Co$_7$In (Fm$\bar{3}$m, cubic), 2.5 GPa / PBEsol+DMFT / coefficient of the T-linear term in the electronic heat capacity 100.64 mJ/(mol K²)
CuAgZn (Imm2, orthorhombic) / r²SCAN / energy above the hull (EAH) 63 meV per atom / E$_{coh}$ per atom 2.76 eV per atom / N(E$_F$) 0.25 per eV per atom / bare electronic specific heat coefficient γ 1.80 mJ/(mol K²) / density 9.31 g/cm3
MgScCu$_2$ (P6$_3$/mmc, hexagonal) / GGA-PBEsol / lowest zone-centre optic mode frequency (negative when imaginary) 95.37 1/cm / coefficient of linear expansion at 300 K averaged over the three principal axes 14.70 ppm/°C / average Grüneisen parameter at 300 K 1.574 / heat capacity at constant pressure (300 K) 97.52 J/(mol K) / S(298.15 K) 132.88 J/(mol K)
V$_2$W$_3$Cr$_2$ (R$\bar{3}$m, rhombohedral) / r²SCAN / energy above the hull (EAH) 94 meV per atom / E$_{coh}$ per atom 5.72 eV per atom / N(E$_F$) 0.41 per eV per atom / bare electronic specific heat coefficient γ 6.79 mJ/(mol K²) / density 12.85 g/cm3 / ΔE$_f$ with SOC 0.039 eV per atom
LuNiPb (P6$_3$mc, hexagonal), 4 GPa / PBEsol+DMFT / coefficient of the T-linear term in the electronic heat capacity 9.738 mJ/(mol K²)
Au$_4$In$_3$Sn$_3$ (Cm, monoclinic) / r²SCAN / energy above the hull (EAH) 10 meV per atom / E$_{coh}$ per atom 3.27 eV per atom / N(E$_F$) 0.32 per eV per atom / bare electronic specific heat coefficient γ 7.5 mJ/(mol K²) / density 10.46 g/cm3 / ΔE$_f$ with SOC -0.212 eV per atom
Ti$_6$VMn$_2$ (C2/m, monoclinic) / r²SCAN / energy above the hull (EAH) 66 meV per atom / E$_{coh}$ per atom 4.37 eV per atom / N(E$_F$) 0.99 per eV per atom / bare electronic specific heat coefficient γ 20.97 mJ/(mol K²) / density 5.22 g/cm3
Y2CoCuC (P4/mmm) / PBEsol+DMFT / coefficient of the T-linear term in the electronic heat capacity 5.755 mJ/(mol K²)
Pu6VO12 (P-1) / r²SCAN+U / energy above the hull (EAH) 47 meV per atom / N(E$_F$) 0.48 per eV per atom / bare electronic specific heat coefficient γ 21.5 mJ/(mol K²) / density 10.44 g/cm3 / DOS(E$_F$) (with SOC) 0.56 per eV per atom
MnFe$_2$Sn$_3$ (Cmmm, orthorhombic) / r²SCAN / V(300 K) 19.02 Å^3/atom / mass density at 300 K 7.60 g/cm3 / static bulk modulus 72 GPa / incompressibility at 0 K 71 GPa / incompressibility at 300 K 67 GPa / Cp at 300 K 148.2 J/(mol K)
TaRh$_2$Cu (Fm$\bar{3}$m, cubic) / r²SCAN / energy above the hull (EAH) 0.0 meV per atom / E$_{coh}$ per atom 6.18 eV per atom / N(E$_F$) 0.23 per eV per atom / bare electronic specific heat coefficient γ 2.20 mJ/(mol K²) / density 13.21 g/cm3 / ΔE$_f$ with SOC -0.498 eV per atom
MgNiCu$_{14}$ (Amm2, orthorhombic) / r²SCAN / energy above the hull (EAH) 33 meV per atom / E$_{coh}$ per atom 3.80 eV per atom / N(E$_F$) 0.28 per eV per atom / bare electronic specific heat coefficient γ 10.6 mJ/(mol K²) / density 8.64 g/cm3